crystal & symmetry & functional & remark & Pugh's ratio B/G & speed of longitudinal sound waves [km s⁻¹] & v$_t$ [km s⁻¹] & average sound velocity [km s⁻¹] & θ$_{Debye}$ [K] & minimal lattice thermal conductivity (k$_{min}$) [W/(m K)] \\
\hline
SrCuF4 & I41/a & DFT (r2SCAN) & - & 2.65 & 4.77 & 2.39 & 2.68 & 328 & 0.90 \\
rhombohedral Sr$_3$Ag$_2$Al$_7$ & R$\bar{3}$m, No. 166 & DFT (r2SCAN) & metallic, and in good metals electrons carry most of the heat & 1.48 & 5.26 & 3.13 & 3.47 & 369 & 0.82 \\
Ru2GaSb & Fm-3m & DFT (r2SCAN) & metallic, and in good metals electrons carry most of the heat & 2.83 & 5.33 & 2.61 & 2.93 & 353 & 0.96 \\
orthorhombic lithium trisilicate (Li$_2$Si$_3$O$_7$) & Pbcm, No. 57 & DFT (r2SCAN) & - & 1.62 & 7.48 & 4.35 & 4.83 & 629 & 1.7 \\
tetragonal SrRuO$_4$ & I4$_1$/a, No. 88 & DFT (r2SCAN) & - & 2.67 & 4.79 & 2.39 & 2.68 & 327 & 0.89 \\
monoclinic AgInGa$_4$Te$_8$ & C2, No. 5 & r2SCAN+rVV10 & - & 1.83 & 3.19 & 1.80 & 2.00 & 188 & 0.38 \\
tetragonal CrRh$_6$Al & P4/mmm, No. 123 & DFT (r2SCAN) & metallic, and in good metals electrons carry most of the heat & 1.93 & 6.14 & 3.40 & 3.79 & 473 & 1.3 \\
hexagonal YbCuBi & P6$_3$/mmc, No. 194 & DFT (r2SCAN) & metallic, and in good metals electrons carry most of the heat & 1.86 & 2.98 & 1.67 & 1.86 & 192 & 0.43 \\